## C1 Cs1 F1 O3 Sr1 in P-6m2, (11-20) in-plane biaxial strain of +1.5%, no out-of-plane cell relaxation
r2SCAN meta-GGA results
static dielectric constant: 7

## Se2 W1 in P63mc, for T = 300 K
r2SCAN+rVV10 results
median free path (heat carriers): 170 nm
median speed (heat carriers): 2.6 km/s
median lifetime (heat carriers): 49 ps

## NaOs2O2Cl6 in Immm
r2SCAN+rVV10 results
states at Fermi level with spin-orbit coupling: 0.33 per eV per atom
cohesive energy with spin-orbit coupling: 3.93 eV/atom

## Y2BiFeO7 in Imma
r2SCAN+U and HSE06 results
remark: has imaginary modes
electronic permittivity: 4.87
refractive index: 2.21
birefringence: 0.179
reflectance below the gap: 0.142
electronic polarisability: 18.9 Å³ per formula unit
highest polar longitudinal frequency: 672 cm-1

## As1 Mo2 Ni1 in P21/m
vdW-DF-cx results
density of states within about 0.2 eV of the Fermi level: 0.572 states/eV per atom

## C4H2O4N2 in P21/c
r2SCAN+rVV10 results
field gradient Vzz (H): 2.85 ×10²¹ V/m²
field gradient's asymmetry (H): 0.16
quadrupole coupling size (H): 0.197 MHz
highest NQR line (H): 0.155 MHz
field gradient Vzz (N): -5.17 ×10²¹ V/m²
field gradient's asymmetry (N): 0.46

## La4 Ni3 O10 Pt1 in P-1, (001) biaxial strain, ε = -3%
HSE06 hybrid DFT results
theoretical band gap: 2.8 eV

## Ba2Au5Ge in Imm2
r2SCAN meta-GGA results
resistivity times mean free path along worst axis: 65.5 ×10⁻¹⁶ Ω m²